{"compound": "GdKO2", "space_group": "R-3m", "method": "HSE12s", "conventional cell volume (hexagonal axes) [Å³]": 233.3, "number of atoms in the cell": 12, "volume per atom [Å³]": 19.44}
{"compound": "CsRbCa2P2", "space_group": "P4mm", "method": "DFT (LDA)", "conventional cell volume (6 atoms) [Å³]": 187.8, "volume per atom [Å³]": 31.30}
{"compound": "Co-Ni compound CoNi2", "space_group": "No. 139", "method": "mBEEF", "conventional cell volume (6 atoms) [Å³]": 62.90}
{"compound": "tungsten mononitride (WN)", "space_group": "No. 186", "method": "PET-OMat-S (machine-learned potential)", "conventional cell volume [Å³]": 47.79, "number of atoms in the cell": 4, "volume per atom [Å³]": 11.95}
{"compound": "hafnium titanate (HfTiO4)", "space_group": "No. 4", "method": "DFT-PBE", "conventional cell volume (12 atoms) [Å³]": 129.1}
{"compound": "argyrodite Ag8GeS6", "method": "DFT-HSE06", "conventional cell volume [Å³]": 1238, "number of atoms in the cell": 60}
{"compound": "Nb4NiGa", "space_group": "P4/mcc", "method": "DFT-r2SCAN", "conventional cell volume [Å³]": 196.2, "number of formula units Z": 2}
{"compound": "CsRbH4N2", "space_group": "Pm", "method": "DFT-r2SCAN", "conventional cell volume [Å³]": 133.1, "number of formula units Z": 1}
{"compound": "Hf-Cr-In compound Hf3Cr2In3", "space_group": "No. 71", "method": "MACE-MPA-0 (machine-learned potential)", "remark": "not the ground state; doubtful: it relaxed to a cell whose proportions differ from the given one's by over 8%", "conventional cell volume [Å³]": 314.5, "number of formula units Z": 2}
{"compound": "Cs2RuCl5Br", "space_group": "I4mm", "method": "PET-OMat-S (machine-learned potential)", "conventional cell volume [Å³]": 598.5, "number of atoms in the cell": 18}
{"compound": "zinc lead sulfide ZnPb2S3", "space_group": "No. 71", "method": "DFT-HSE06", "conventional cell volume (Z = 2) [Å³]": 278.0}
{"compound": "bct tin", "space_group": "No. 139", "method": "DFT-PBEsol", "conventional cell volume (2 atoms) [Å³]": 52.42}